Experimentally, Ag2S (α, monoclinic, P21/c) has a Debye temperature of 70 K. r2SCAN predicts that Ag₂S in Cmcm has a bulk-to-shear modulus ratio of 3.75, a longitudinal acoustic velocity of 2.65 km/s, a S-wave velocity VS of 1.17 km/s, a vm of 1.33 km/s, a θD of 144 K and a minimum lattice thermal conductivity of 0.37 W m-1 K-1.